## monoclinic C₆H₇N₃O₃ (No. 14), -0.8% equibiaxial strain in (001)
RS-DDH results
calculated energy gap: 5.76 eV